First-principles data

When tetragonal AlB2P2As (#119) is calculated with DFT-PBEsol (remark: doubtful), the total (electronic + ionic) dielectric constant is 11.1.
We ran DFT-PBEsol on corundum-type In2O3 (#167) (-1.6% (0001) biaxial strain) (remark: doubtful) and found that its total (electronic + ionic) dielectric constant is 12.2.
As measured, V2ZrO7 (Pa-3) has a static permittivity of 15.8 (ceramic, 298 K, above 10 MHz, excluding ionic relaxation and grain-boundary polarisation). We ran DFT (r2SCAN) on cubic V2ZrO7 (#205) and found that its total (electronic + ionic) dielectric constant is 16.8.
When CsScO2 (R3m) is calculated with DFT-PBEsol, the total (electronic + ionic) dielectric constant is 25.3.
In the lab, unstrained AlSb (zincblende, F-43m) shows a static permittivity of 11. We ran DFT-PBE on wurtzite AlSb (#186) (+2.4% (0001) biaxial strain) (remark: doubtful) and found that its total (electronic + ionic) dielectric constant is 13.9.
When unstrained TiMgO3 (R-3) is measured, the static permittivity is 17. We ran DFT (r2SCAN) on rhombohedral TiMgO3 (#148) (at the lattice parameters of MgSnO3) and found that its total (electronic + ionic) dielectric constant is 25.1.
We ran DFT (r2SCAN) on La2MgO4 (I4/mmm) and found that its total (electronic + ionic) dielectric constant is 45.6.
We ran DFT (r2SCAN) on monoclinic Rh5Sc3Pr4O18 (#14) and found that its total (electronic + ionic) dielectric constant is 21.6.
When orthorhombic ZnBaOS (#63) is calculated with r2SCAN+rVV10, the total (electronic + ionic) dielectric constant is 14.0.
When AgAsO2 (C2) (+0.5% uniaxial strain along [001]) is calculated with DFT-PBEsol, the total (electronic + ionic) dielectric constant is 9.1.
We ran PBE+D3(BJ) on ZrSSe (P3m1) (remark: doubtful) and found that its total (electronic + ionic) dielectric constant is 43.7.
Experiment gives LiVO3 (C2/c) a static permittivity of 20 (single crystal, along c). We ran r2SCAN+rVV10 on LiVO3 (R3c) and found that its total (electronic + ionic) dielectric constant is 19.5.
We ran DFT (LDA) on tetragonal Li3PSe4 (#121) and found that its total (electronic + ionic) dielectric constant is 8.0.
In the lab, Ge3N4 (amorphous) shows a static permittivity of 8 (film, vapor deposited, average over growth temperatures). We ran DFT-PBE on gamma-Ge3N4 and found that its total (electronic + ionic) dielectric constant is 16.4.
When O3-RhNaO2 (#166) (-1.5% (0001) biaxial strain) is calculated with DFT-PBEsol, the total (electronic + ionic) dielectric constant is 10.0.
We ran DFT-PBE on orthorhombic SnCa2O4 (#55) and found that its total (electronic + ionic) dielectric constant is 13.2.